DFT results

compound & symmetry & case & method & remark & result \\
\hline
Pd$_{2}$Pt$_{8}$In & C2/m & - & DFT (r2SCAN) & - & absorption cross section per particle volume (C$_{abs}$/V) for a small sphere immersed in water, 400 to 700 nm 13 μm²/μm³; absorption cross section per particle volume (C$_{abs}$/V) for a small sphere immersed in water, 700 to 1350 nm 2.6 μm²/μm³ \\
CaV3O(PO4)3 & P21 & - & r²SCAN+U & - & convex hull distance ΔE$_{hull}$ 16 meV per atom; ρ 3.41 g cm⁻³ \\
Ta$_{3}$W$_{2}$Ni$_{4}$ & R$\bar{3}$m & - & DFT (r2SCAN) & - & volume per atom 13.9 Å^3/atom \\
MgLa$_{2}$N$_{2}$ & I4/mmm & - & optB86b-vdW & - & formation enthalpy -1.19 eV atom⁻¹ \\
V$_{2}$Ni$_{8}$As & C2/m & - & DFT (r2SCAN) & - & largest magnetic moment from the spin density integrated over an atomic sphere 0.51 μ_B \\
CrTaMoO$_{6}$ & C2/c & - & r²SCAN+U & - & electron effective mass m$_{e}$* at 20° from the (001) normal 1.3 m_e; electron effective mass at 20° from the a axis 5.6 m_e; m$_{e}$* along b 10 m_e \\
Ba$_{3}$Ga$_{2}$Si$_{2}$ & Immm & - & DFT (r2SCAN) & - & absorption cross section per particle volume (C$_{abs}$/V) for a small sphere immersed in water, 400 to 700 nm 12 μm²/μm³; absorption cross section per particle volume (C$_{abs}$/V) for a small sphere immersed in water, 700 to 1350 nm 4.7 μm²/μm³ \\
Tb$_{3}$ONSe$_{2}$ & C2/m & carbon atom occupying an oxygen lattice site & r²SCAN with HSE06 band edges & further charges may be stable; 4f levels left out & (0/4+) level relative to the valence band maximum 1.32 eV; (0/4+) level's depth below the conduction band minimum 1.61 eV; (-/0) level relative to the valence band maximum 1.47 eV; (-/0) level's depth below the conduction band minimum 1.47 eV; (2-/-) level relative to the valence band maximum 2.32 eV; (2-/-) level's depth below the conduction band minimum 0.61 eV \\
CsNiCl$_{3}$ (cesium nickel chloride) & P6$_{3}$/mmc & (10$\bar{1}$0) face, outermost layer Cs, subsurface Cl & r²SCAN+U+rVV10 & - & surface formation energy 0.23 J/m^2 \\
cubic TbHg(110)/rhombohedral GaF$_{3}$(01$\bar{1}$2) & - & - & r²SCAN+rVV10 & - & minimum distance across the interface d$_{min}$ 2.10 Å; interface dipole potential step ΔV -3.63 eV \\
CuCNS & P6$_{3}$mc & cadmium atom occupying a copper lattice site, site fraction 1/8 & DFT (r2SCAN) & - & ΔE$_{sub}$ 1.86 eV \\
ThRe4Si2 & Pnnm & - & DFT (r2SCAN) & - & V$_{zz}$ at the Th nucleus -11.2 ×10²¹ V/m²; asymmetry parameter η of the Th EFG tensor 0.77; Th quadrupolar coupling constant C$_{Q}$ (absolute value) 843 MHz; Th NQR frequency ν$_{NQR}$ (highest line) 232 MHz \\
TiPdAu2 & Pmmn & - & DFT (r2SCAN) & - & maximum local moment m$_{max}$ 0.37 μ_B; saturation magnetization 0.00 T; magnitude of the spin polarisation P at the Fermi energy 0.00 %; energy of the lowest non-ferromagnetic order relative to the ferromagnetic state -6 meV per magnetic atom \\
Ba$_{2}$PtIn$_{2}$ & C2/m & - & DFT (r2SCAN) & - & real part ε$_{1}$ of the complex permittivity for 633 nm light -1.8; imaginary relative permittivity (2nk) at 633 nm 13 \\
tetragonal CdSiAs$_{2}$(101) covered by tetragonal MgSiAs$_{2}$(101), fit 3 & - & - & r²SCAN+rVV10 with dielectric-dependent hybrid r²SCAN band edges & not checked against measurements & VBM of MgSiAs$_{2}$ relative to CdSiAs$_{2}$ -0.45 eV; CBM of MgSiAs$_{2}$ relative to CdSiAs$_{2}$ -0.01 eV \\
Ca$_{4}$SnTe$_{5}$ & I4/mmm & - & DFT (PBEsol) & - & optical transition energy (median) 3.484 eV \\